orthorhombic WMo3Te8 (space group Pmm2) | DFT (LDA) | conventional cell volume 290.0 Å³ | number of formula units Z 1
tetragonal TiWRu2 (space group P4/mmm) | MS2 | conventional cell volume 57.21 Å³ | number of formula units Z 1 | volume per atom 14.30 Å³